V3TaB4 (Cm), Imm2 ordering by PBEsol+DMFT => electronic heat capacity coefficient γ 6.752 mJ/(mol K²)
SrZnNi(PO4)2 (P-1) by r2SCAN+U => vibrational entropy (50 K) 16 J/(mol K), vibrational entropy (100 K) 61 J/(mol K), vibrational entropy (200 K) 155 J/(mol K), vibrational entropy (298 K) 234 J/(mol K), vibrational entropy (600 K) 413 J/(mol K), vibrational entropy (1000 K) 566 J/(mol K)
Al2Pt5Pd5 (C2/m) by DFT (r2SCAN) => energy above hull 27 meV/atom, cohesive energy 5.14 eV/atom, states at Fermi level 0.70 per eV per atom, unenhanced Sommerfeld coefficient 19.9 mJ/(mol K²), density 14.62 g/cm³, formation energy with spin-orbit coupling -0.452 eV/atom
RuNbTa (P3m1) by DFT (r2SCAN) => energy above hull 0.0 meV/atom, cohesive energy 7.24 eV/atom, states at Fermi level 0.36 per eV per atom, unenhanced Sommerfeld coefficient 2.55 mJ/(mol K²), density 12.74 g/cm³, formation energy with spin-orbit coupling -0.353 eV/atom
Cr2AlC MAX phase (P63/mmc), u: 3.0, j: 0.48, double counting: fixed, bands: pbesol, kelvin: 600 by PBEsol+DMFT at 600 K with U = 3 eV, J = 0.48 eV and a fixed double counting, paramagnetic => paramagnet's gap by DMFT 0.0 eV, mass enhancement by DMFT 1.19, electronic heat capacity coefficient γ by DMFT, per formula unit 8.5 mJ/(mol K²), paramagnet's largest lasting local moment along one axis by DMFT 0.21 μB, largest instantaneous local moment along one axis by DMFT 1.793 μB; vs expt.: Cr2AlC (Cr2AlC type, P63/mmc): Sommerfeld coefficient 17.148 mJ/(mol K²) (specific heat); Cr2AlC (MAX phase, P63/mmc): band gap 0 eV (a metal, no gap)
Zn5Sm (P6/mmm) by DFT (r2SCAN) => energy above hull 0.0 meV/atom, states at Fermi level 0.31 per eV per atom, unenhanced Sommerfeld coefficient 4.38 mJ/(mol K²), density 7.81 g/cm³
Ga3Pt12Sb (P4/mmm) by DFT (r2SCAN) => energy above hull 23 meV/atom, cohesive energy 5.35 eV/atom, states at Fermi level 0.44 per eV per atom, unenhanced Sommerfeld coefficient 16.6 mJ/(mol K²), density 18.08 g/cm³, formation energy with spin-orbit coupling -0.370 eV/atom
W7O25P2 (P2_1/c) by r2SCAN+U => energy above hull 0.0 meV/atom, states at Fermi level 0.06 per eV per atom, unenhanced Sommerfeld coefficient 4.8 mJ/(mol K²), density 6.21 g/cm³, states at Fermi level with spin-orbit coupling 0.08 per eV per atom
Ni2ScGe2Si (I4/mmm) by DFT (r2SCAN) => energy above hull 45 meV/atom, cohesive energy 4.86 eV/atom, states at Fermi level 0.46 per eV per atom, unenhanced Sommerfeld coefficient 6.54 mJ/(mol K²), density 6.19 g/cm³
Ca2Pd2In (C2/c) by r2SCAN, quasi-harmonic to first order, at constant pressure, with the electrons' part, if any => heat capacity at constant pressure at 300 K by r2SCAN 124.5 J/(mol K)
ZnPt3Sr3 (Cmcm) by DFT (r2SCAN) => energy above hull 4 meV/atom, cohesive energy 4.27 eV/atom, states at Fermi level 0.40 per eV per atom, unenhanced Sommerfeld coefficient 6.58 mJ/(mol K²), density 8.85 g/cm³, formation energy with spin-orbit coupling -0.818 eV/atom
La4ZnIn3 (P4/mmm) by DFT (r2SCAN) => energy above hull 18 meV/atom, cohesive energy 3.61 eV/atom, states at Fermi level 0.65 per eV per atom, unenhanced Sommerfeld coefficient 12.24 mJ/(mol K²), density 6.72 g/cm³
ZnCu2SiTe2S2 (C2) by DFT (r2SCAN) => isochoric heat capacity (50 K) 63.2 J/(mol K), isochoric heat capacity (100 K) 120.0 J/(mol K), isochoric heat capacity (200 K) 167.2 J/(mol K), isochoric heat capacity (298 K) 183.2 J/(mol K), isochoric heat capacity (600 K) 195.2 J/(mol K), isochoric heat capacity (1000 K) 197.6 J/(mol K)
AuRhTi (Cmcm) by DFT (r2SCAN) => energy above hull 42 meV/atom, cohesive energy 5.12 eV/atom, states at Fermi level 0.58 per eV per atom, unenhanced Sommerfeld coefficient 4.14 mJ/(mol K²), density 12.24 g/cm³, formation energy with spin-orbit coupling -0.625 eV/atom
Ag3La2 (Fdd2) by DFT (r2SCAN) => energy above hull 72 meV/atom, cohesive energy 3.51 eV/atom, states at Fermi level 1.04 per eV per atom, unenhanced Sommerfeld coefficient 12.20 mJ/(mol K²), density 7.78 g/cm³
YIn2 (I41/amd) by r2SCAN, quasi-harmonic to first order, at constant pressure, with the electrons' part, if any => heat capacity at constant pressure at 300 K by r2SCAN 76.2 J/(mol K)